At the r2SCAN level, type-I clathrate Si (Pm-3n) (at 300 K) shows a median mean free path of heat-carrying phonons of 860 nm, a median group velocity of heat-carrying phonons of 4.5 km/s and a thermal-conductivity-weighted median phonon lifetime of 160 ps.
According to r²SCAN+U, GeVO4 (Cmmm) (at 300 K) has a median mean free path of heat-carrying phonons of 37 nm, a median group velocity of heat-carrying phonons of 4.8 km/s and a thermal-conductivity-weighted median phonon lifetime of 7.1 ps.
According to r²SCAN+rVV10, Ge2SiAs3 (C2/m) (at 300 K) has a median mean free path of heat-carrying phonons of 120 nm, a median group velocity of heat-carrying phonons of 2.2 km/s and a thermal-conductivity-weighted median phonon lifetime of 47 ps.
At the r²SCAN+U level, alpha-MnMoO4-type CrVO₄ (No. 12) (T = 300 K) shows a median mean free path of heat-carrying phonons of 69 nm, a median group velocity of heat-carrying phonons of 3.7 km/s and a thermal-conductivity-weighted median phonon lifetime of 16 ps.
At the r²SCAN+U level, MnSiO₃ clinopyroxene (T = 300 K) shows a median mean free path of heat-carrying phonons of 20 nm, a median group velocity of heat-carrying phonons of 3.2 km/s and a thermal-conductivity-weighted median phonon lifetime of 5.6 ps.
According to r²SCAN+rVV10, KNdSiS₄ (No. 4) (T = 600 K) has a median mean free path of heat-carrying phonons of 7.2 nm, a median group velocity of heat-carrying phonons of 2.1 km/s and a thermal-conductivity-weighted median phonon lifetime of 3.3 ps.
According to r2SCAN, theta-Al₂O₃ (T = 600 K) has a median mean free path of heat-carrying phonons of 16 nm, a median group velocity of heat-carrying phonons of 5.2 km/s and a thermal-conductivity-weighted median phonon lifetime of 2.9 ps.
According to r²SCAN+rVV10, Ca₅Sb₂Te₂ (No. 64) (T = 600 K) has a median mean free path of heat-carrying phonons of 8.1 nm, a median group velocity of heat-carrying phonons of 2.2 km/s and a thermal-conductivity-weighted median phonon lifetime of 3.3 ps.